First-principles data

Task: estimate the r2SCAN+rVV10 with HSE06 band edges result for a Te antisite on the Zn site in rhombohedral ordered ZnTe₀.₅Se₀.₅ [R3m] (3a site at (0, 0, 0)).
Answer: unpaired electrons (charge +2) 0.00, unpaired electrons (charge +1) 1, unpaired electrons (charge 0) 0.00, unpaired electrons (charge -1) 1 and unpaired electrons (charge -2) 0.00

Task: estimate the r2SCAN result for a substitutionally disordered alloy of Cu₂SiSe₀.₇₅S₂.₂₅ [Cc].
Answer: volume 18.2 Å³ per atom

Q: What does r2SCAN and r2SCAN+rVV10 give for rhombohedral ordered CdTe₀.₈S₀.₂ [R3m] (remark: signs depend on the cell's orientation)?
A: The ions' part of the Pockels coefficient (r33) is -0.21 pm/V, the ions' part of the Pockels coefficient (r22) is -0.68 pm/V, the ions' part of the Pockels coefficient (r13) is -0.58 pm/V and the ions' part of the Pockels coefficient (r51) is -0.50 pm/V.

Q: What does the RPA on the bulk modulus (on r2SCAN's orbitals) give for hexagonal WMoRe₄C₄ [P-6m2]?
A: The bulk modulus by the RPA is 395 GPa.

Task: estimate the HSE06+SOC result for electron carriers in orthorhombic Ba₂Al₂O₅ [Imma].
Answer: Seebeck coefficient at 300 K (doping 1e+18 per cm³) -393 μV/K, Seebeck coefficient at 300 K (doping 1e+19 per cm³) -204 μV/K and Seebeck coefficient at 300 K (doping 1e+20 per cm³) -65 μV/K

Task: estimate the HSE06 result for rhombohedral Ba₄MgIr₃O₁₂ [R-3m].
Answer: sizes of the largest moments within atomic spheres (Ir) 0.92 μB and sizes of the largest moments within atomic spheres (O) 0.19 μB

Q: What does r2SCAN give for the (010) facet of monoclinic SrRu₃O₉ [P2₁/m] (terminated by a half-occupied layer of SrO₃ over 3 O)?
A: The surface energy is 0.87 J/m².

Q: What does G0W0@r2SCAN give for sudburyite (PdSb) [P63/mmc]?
A: The lifetime of electrons at 2 eV by G0W0 is 7.8 fs, the inelastic mean free path of electrons at 2 eV by G0W0 is 7.2 nm, the inelastic mean free path of electrons at 5 eV by G0W0 is 2.7 nm, the lifetime of holes at 2 eV by G0W0 is 10.6 fs and the inelastic mean free path of holes at 2 eV by G0W0 is 5.7 nm.

Task: estimate the r2SCAN result for SrAgIn2 [R3m].
Answer: electrons per atom (filled shells, Ag 4d) 9.8, band centre from the Fermi level (filled shells, Ag 4d) -5.25 eV, electrons per atom (filled shells, In 5s) 1.4, band centre from the Fermi level (filled shells, In 5s) -5.29 eV, electrons per atom (filled shells, In 5p) 2.5 and band centre from the Fermi level (filled shells, In 5p) -2.25 eV

Q: What does r2SCAN+rVV10 give for rhombohedral CdZnTeSe [R3m]?
A: The mean Bader basin volume (Cd) is 22.6 Å³, the mean Bader basin volume (Zn) is 16.6 Å³, the mean Bader basin volume (Te) is 39.1 Å³ and the mean Bader basin volume (Se) is 34.7 Å³.

Q: What does strained cells' levels (r2SCAN, without spin-orbit coupling) give for rhombohedral GeSiTe₃ [R-3] (temperature: 600, bands: hse06, carriers: electrons, doping: 19)?
A: The electrons' deformation potential is 0.7 eV.

Q: What does r2SCAN give for monoclinic K₃SnF₇ [Cm]?
A: The electron density of states mass is 0.71 m_e, the effective density of conduction states at 300 K is 1.5e+19 per cm³, the distance to the next conduction band is 3.25 eV, the hole mass is 17 m_e, the hole density of states mass is 19 m_e and the effective density of valence states at 300 K is 2.1e+21 per cm³.

Q: What does r2SCAN give for ZrSnO4 [P2/c]?
A: The shear modulus is 79 GPa and the Young's modulus is 208 GPa.

Q: What does r2SCAN give for monoclinic Mg₂Pd₂Si [C2/c]?
A: The shear modulus is 29.0 GPa, the Young's modulus is 78.5 GPa, the Poisson ratio is 0.35, the density is 5.74 g/cm³, the hydrostatic bulk modulus is 86.5 GPa and the universal anisotropy index is 1.9.

Q: What does SevenNet-0 (machine-learned potential) give for monoclinic RuPdPt₆Ge₄ [Pm]?
A: The lowest optical phonon at the zone centre (negative if imaginary) is 23.16 cm⁻¹.

Q: What does r2SCAN+SOC give for electron carriers in trigonal YSiTe₃ [P-31m] (remark: The undoped crystal's own electrons and holes change the coefficient by 10 μV/K or more up to 10¹⁸ per cm³ at 900 K, and the second set's often at heavier doping and lower temperature too. Those values hang on the gap, and on giving electrons and holes the same relaxation time. r2SCAN usually makes a gap too narrow. HSE06 gives these bands a gap of 1.21 eV)?
A: The Seebeck coefficient at 300 K (doping 1e+18 per cm³) is -496 μV/K, the Seebeck coefficient at 300 K (doping 1e+19 per cm³) is -301 μV/K, the Seebeck coefficient at 300 K (doping 1e+20 per cm³) is -134 μV/K and the Seebeck coefficient at 300 K (doping 1e+21 per cm³) is -32 μV/K.